HSE06+D3(BJ) gives NbPtSe4 [#10] a cell volume V of 124.3 Å³ and a number of atoms in the cell of 6.
GGA-PBEsol predicts that dimolybdenum boride (Mo2B) [#63] has a cell volume V (12 atoms) of 143.4 Å³.
r²SCAN predicts that HfIn2O5 [#63] has a cell volume V (Z = 4) of 457.0 Å³ and a volume per atom of 14.28 Å³.
r²SCAN+rVV10 gives Cu15La16MgSb32 [#121] a cell volume V (Z = 2) of 3190 Å³ and a volume per atom of 24.92 Å³.
r²SCAN predicts that CaTe4Y2 [#10] has a cell volume V of 244.2 Å³ and a number of atoms in the cell of 7.
GFN1-xTB (tight binding) gives SnGe [Imm2] a cell volume V (20 atoms) of 568.1 Å³.
HSE06+D3(BJ) predicts that BiIn2LaTe6 [#8] has a cell volume V of 643.0 Å³ and a number of formula units Z of 2.
GGA-PBEsol gives AuCu3-type ScIn3 [Pm-3m] a cell volume V of 87.27 Å³, a number of formula units Z of 1 and a volume per atom of 21.82 Å³.
r²SCAN gives CoGa6O [#4] a cell volume V of 1042 Å³ and a number of atoms in the cell of 64.
r²SCAN predicts that Cu2In2NiRhZr2 [#115] has a cell volume V of 130.4 Å³, a number of formula units Z of 1 and a volume per atom of 16.30 Å³.
r²SCAN predicts that ZrTiFe2 [Fm-3m] has a cell volume V of 242.7 Å³ and a number of formula units Z of 4.
GGA-PBE gives Tl2Hg3S4 [C2/c] (remark: it relaxed far from the starting structure) a cell volume V of 1067 Å³, a number of atoms in the cell of 36 and a volume per atom of 29.63 Å³.
r²SCAN+U predicts that Li2O5TiV [#129] has a cell volume V (Z = 2) of 199.1 Å³.
SevenNet-0 (machine-learned potential) predicts that O6SnSr2Zr [#12] has a cell volume V of 281.7 Å³ and a number of formula units Z of 2.
r²SCAN predicts that C3HfNNb2Ta [#123] has a cell volume V (Z = 1) of 90.80 Å³ and a volume per atom of 11.35 Å³.
PET-OMAD-S (machine-learned potential) predicts that B2 cobalt aluminide [#221] has a cell volume V (Z = 1) of 22.48 Å³.
rev-vdW-DF2 predicts that arsenic trisulfide (As2S3) [#5] (remark: doubtful) has a cell volume V (10 atoms) of 240.1 Å³.
GGA-PBEsol predicts that CoNiPt2 [#65] (remark: not the ground state) has a cell volume V (8 atoms) of 103.0 Å³ and a volume per atom of 12.88 Å³.
r²SCAN+rVV10 gives KSi2P3 [C2/c] a cell volume V of 2141 Å³ and a number of formula units Z of 16.
r²SCAN+rVV10 gives tin tetrachloride (SnCl4) [#14] a cell volume V (20 atoms) of 596.2 Å³ and a volume per atom of 29.81 Å³.
GGA-PBEsol predicts that AlTiW [#187] has a cell volume V of 46.61 Å³ and a number of atoms in the cell of 3.
r²SCAN gives Hf2N8ScTi5 [#139] a cell volume V of 329.6 Å³ and a number of atoms in the cell of 32.
PET-MAD-S 1.6 (machine-learned potential) gives AsGaInN [#156] a cell volume V (Z = 1) of 75.84 Å³.
r²SCAN predicts that Ba4Sr(O2)5 [I4/m] has a cell volume V (30 atoms) of 481.8 Å³.
GGA-PBEsol gives AgK2O2Rb3Te [#115] a cell volume V (9 atoms) of 285.2 Å³ and a volume per atom of 31.69 Å³.
GGA-PBE gives Au3O8Sb3Sr2 [#155] a cell volume V (hexagonal axes) of 756.5 Å³, a number of atoms in the cell of 48 and a volume per atom of 15.76 Å³.
r²SCAN+rVV10 predicts that Al2GeSiTe2 [#160] has a cell volume V (hexagonal axes) of 497.2 Å³, a number of atoms in the cell of 18 and a volume per atom of 27.62 Å³.
HISS gives AlB4As5 [R3m] a cell volume V (hexagonal axes, Z = 3) of 452.1 Å³.
GGA-PBEsol gives copper iron sulfide (CuFeS2) [#115] (remark: doubtful) a cell volume V of 64.05 Å³ and a number of atoms in the cell of 4.
HSE predicts that scheelite SrWO4 [I41/a] has a cell volume V of 355.9 Å³ and a number of atoms in the cell of 24.
r²SCAN gives Al3GaS4Se2 [Cm] a cell volume V (20 atoms) of 491.4 Å³.
r²SCAN gives CsTl2InF6 [R-3m] a cell volume V (hexagonal axes) of 698.4 Å³ and a number of formula units Z of 3.